Simulation summary

potassium trifluoroargentate(II) (KAgF3) (space group Pnma) by HSE -> calculated minimum direct band gap 2.09 eV
strontium thiogallate (SrGa2S4) (space group Cccm), (011)-oriented surface, terminated by 2 S, with Ga beneath, from the bulk band edges by r²SCAN -> surface ionization potential 6.7 eV
Ba2Mg(BO3)2 (space group R-3m), Mg vacancy, in the growth that favours it most by r2SCAN with HSE06 band edges -> midgap formation energy -0.60 eV
CV2 (space group P-3m1), +1.8% shear strain between [0001] and [1-100] by DFT-LDA -> lowest zone-center optical phonon frequency (negative if imaginary) 213.8 cm-1
V5Ru (space group Cmmm), -1.5% biaxial strain in the (100) plane by PET-OMAD-S (machine-learned potential) (remark: without LO-TO splitting) -> highest optical phonon frequency at Γ 313 cm-1
HgCd2S3 (13-3) (space group Cc), HgCd2S3-terminated, with HgCd2S3 beneath by r2SCAN+rVV10 -> average surface formation energy 0.51 J/m², mean tensile surface stress averaged over in-plane directions 0.2 N/m
SrNiPt (space group P6_3/mmc) by r²SCAN -> modulus of rigidity 38.8 GPa, Young modulus 101 GPa, Poisson's ratio 0.30, mass density 8.74 g/cm^3, incompressibility K 78.3 GPa, Ranganathan–Ostoja-Starzewski anisotropy index 0.48
GdVO4 (space group I41/amd), Sr substituting for Gd, 1 in 6 by GGA-PBEsol -> total spin moment per cell 34 Bohr magnetons, maximum local spin moment 6.873 Bohr magnetons